Zr₄C₂Bi [R-3m, rhombohedral] by DFT-r2SCAN => ρλ figure of merit along the worst transport axis 42.4 ×10⁻¹⁶ Ω m², current spin polarization -4 %
AlAg₆F₁₂ [R-3, rhombohedral] by DFT-r2SCAN => ρλ figure of merit along the worst transport axis 595 ×10⁻¹⁶ Ω m², current spin polarization -100 %
W6Mo5Fe [P-1] by DFT-r2SCAN => ρλ figure of merit along the worst transport axis 20.9 ×10⁻¹⁶ Ω m²
Ni₅CrO₁₀B₂ [Pmc2₁, orthorhombic] by r2SCAN+U => ρλ figure of merit along the worst transport axis 914 ×10⁻¹⁶ Ω m², current spin polarization 100 %
ZnAuRhSc [I-4m2, tetragonal] by DFT-r2SCAN => ρλ figure of merit along the worst transport axis 30.1 ×10⁻¹⁶ Ω m²
Al₃AuSr [I4mm, tetragonal] by DFT-r2SCAN => ρλ figure of merit along the worst transport axis 16.0 ×10⁻¹⁶ Ω m²
Mn2C [Pbcn] by DFT-r2SCAN => ρλ figure of merit along the worst transport axis 19.7 ×10⁻¹⁶ Ω m², current spin polarization 32 %
PbNiLu [P-62m, hexagonal] by DFT-r2SCAN => ρλ figure of merit along the worst transport axis 63.8 ×10⁻¹⁶ Ω m²
Ir₈Ca₄As₇ [P2₁/m, monoclinic] by DFT-r2SCAN => ρλ figure of merit along the worst transport axis 76.8 ×10⁻¹⁶ Ω m²
Cu₂Pt₅Pd₂ [C2/m, monoclinic] by DFT-r2SCAN => ρλ figure of merit along the worst transport axis 11.7 ×10⁻¹⁶ Ω m²
BiGa₅In₄ [Pmmn, orthorhombic] by DFT-r2SCAN => ρλ figure of merit along the worst transport axis 21.4 ×10⁻¹⁶ Ω m²
In₄Zn₃AgLa₂ [P-4m2, tetragonal] by DFT-r2SCAN => ρλ figure of merit along the worst transport axis 23.1 ×10⁻¹⁶ Ω m²
RhFeMn₂ [I-4m2, tetragonal] by DFT-r2SCAN => ρλ figure of merit along the worst transport axis 19.5 ×10⁻¹⁶ Ω m², current spin polarization 38 %
AuCu₂Ca₆ [Immm, orthorhombic] by DFT-r2SCAN => ρλ figure of merit along the worst transport axis 27.4 ×10⁻¹⁶ Ω m²
InAu₃Ba₃ [C2/m, monoclinic] by DFT-r2SCAN => ρλ figure of merit along the worst transport axis 47.5 ×10⁻¹⁶ Ω m²
Hg₂Th [P6₃/mmc, hexagonal] by DFT-r2SCAN => ρλ figure of merit along the worst transport axis 77.4 ×10⁻¹⁶ Ω m²